Simulation summary

TlZnF3 in Pm-3m, No. 221 by mBJ -> hole conductivity effective mass (directional harmonic mean) 1.944 m₀
Ti2MnCo5B2 in P4/mbm, No. 127 by r2SCAN -> Drude plasma energy ħΩ_p 2.56 eV, Fermi velocity vF (rms) 2.92 ×10⁵ m/s, ρ0λ product 24.4 ×10⁻¹⁶ Ω m², smallest intraband plasma frequency 1.54 eV, maximum plasma frequency 3.86 eV, resistivity–mean free path product along the best axis 11.8 ×10⁻¹⁶ Ω m²
NaCu2HfCl8 in P-1 by HSE06 -> calculated lowest direct bandgap 1.02 eV, calculated fundamental gap including spin–orbit effects 1.02 eV
Hf3Sn2S8 in C2/m, No. 12 by HSE06 -> calculated lowest direct bandgap 1.62 eV, calculated fundamental gap including spin–orbit effects 1.27 eV, calculated SOC-corrected minimum direct gap 1.61 eV
MgPt5Sn in P4/mmm by r2SCAN -> elastic modulus c11 253 GPa, elastic modulus c12 159 GPa, elastic modulus c13 145 GPa, elastic modulus c33 252 GPa, elastic modulus c44 80.3 GPa, elastic modulus c66 110 GPa
Fe11Co5 in P4/mmm, No. 123 by r2SCAN -> compression modulus 197 GPa
K4Ge(P2S6)2(110) surface in C2/c, No. 15, top layer S, then K and 2 S, from the bulk band edges by HSE06 -> surface ionization potential (IP) 5.98 eV
Lu2Te4O11 in C2/c by HSE06 with spin-orbit coupling where it matters -> electron effective mass 2.80 m₀
CaAu6 in C2/c, No. 15 by r2SCAN -> ρλ along the worst axis 19.9 ×10⁻¹⁶ Ω m²
Cr2AsN in Pmmn, No. 59 by r2SCAN -> bulk/shear modulus ratio 1.51, compressional wave velocity 6.64 km/s, shear wave velocity 3.94 km/s, average sound velocity 4.36 km/s, characteristic Debye temperature Θ 562 K, theoretical minimum κL 1.5 W/(m K)
Pd6GaSn in P4/mmm, No. 123 by r2SCAN -> imaginary part of the dielectric constant due to interband transitions at 3 eV 13, imaginary part of the dielectric constant due to interband transitions at 5 eV 5.0
GaAl2BN4(100) surface in I-4, No. 82, t_film = 6.3 Å by HSE06 (remark: doubtful: it includes the strain energy of another functional's geometry) -> E_surf 5.20 J/m²